Calculated properties

compound & symmetry & system & method & remark & result \\
\hline
F4̄3m AlSb(110)/P4₂/mnm SnO₂(110) interface & - & - & r2SCAN+rVV10 & - & ideal work of separation (W_sep) 1.27 J/m^2; minimum interfacial distance 1.78 angstrom; interface dipole Δ -1.47 eV \\
monoclinic C₁₈H₃₂CdN₆O₈ & C2, No. 5 & - & r2SCAN+rVV10 & - & volume per atom 9.2 A^3/atom \\
(101̄4) rhombohedral LaNi₂Si surface & R3̄m, No. 166 & outermost layer Ni, subsurface LaSi & r²SCAN & - & isotropic part of the surface stress tensor (positive for tension) 1.6 N/m \\
tetragonal YAsV₂O₈ & I4̄m2, No. 119 & - & r2SCAN+D3(BJ)-ATM & - & lowest optical-branch frequency at the BZ center (negative for an imaginary mode) -243.0 cm-1; direction-averaged optical dielectric constant 5.508; orientationally averaged refractive index in the long-wavelength limit 2.347; signed birefringence (nε − nω) 0.300 \\
tetragonal Y₂CoCuC & P4/mmm, No. 123 & - & r²SCAN & - & Re(ε) at 633 nm 2.7; imaginary permittivity ε″ at 633 nm 14 \\
Hf3CoC & Cmcm & - & r²SCAN & - & Hf 5d PDOS at EF (states/eV/Hf atom) 0.57; Co 3d PDOS at EF (states/eV/Co atom) 0.47; C 2p PDOS at EF (states/eV/C atom) 0.12 \\
rhombohedral CrGaB₂O₆ & R3̄, No. 148 & under uniaxial strain of +0.75% in the [0001] direction & AK13 & doubtful & conduction-band effective mass 4.61 mₑ \\
Sr2Ca2NiMnNb2O12 & Cc & - & r²SCAN & - & volume per atom 11.9 A^3/atom \\
Tl8I4Br3F & C2/m & - & r2SCAN+rVV10 & - & volume per atom 36.7 A^3/atom \\
tetragonal NaGa₄I₅ & I4/m, No. 87 & - & r2SCAN+rVV10 shifted to the HSE06 gap & - & ordinary refractive index at 589 nm 2.99; c-axis refractive index at 589 nm 3.17 \\
(101) tetragonal Zr₃Fe₂Cu surface & P4/mmm, No. 123 & 8.9 Å thick film & r²SCAN & - & γ_surf 2.29 J/m^2 \\
monoclinic Ni₇Ge₃ & C2/m, No. 12 & - & r²SCAN & - & average energy of a set of vacancies 0.54 eV \\
amorphous GeO2 & - & interstitial F, mean over sites & HSE & this method missed its lab check; a learned potential made the glass & vertical level position in the gap measured from EV, charge change 0 to -1 4.23 eV; 0 → -1 charge transition level below the conduction band bottom, atoms fixed in the relaxed structure of charge state 0 0.99 eV \\
WMoSi2C4 & P3m1 & +1% uniaxial strain along [0001] & r²SCAN & without LO-TO splitting & highest phonon wavenumber at q = 0 (without LO–TO splitting) 808 cm-1 \\
orthorhombic La₃InO₆ & Cmc2₁, No. 36 & Oᵢ & r2SCAN with HSE06 band edges & - & zero-phonon line energy E_ZPL for capture of a hole by the defect with charge -1 2.25 eV; E_rel (h⁺ capture at q = -1) 1.90 eV \\
perovskite NaOsO₃ & - & - & r²SCAN & - & volume per atom 10.8 A^3/atom \\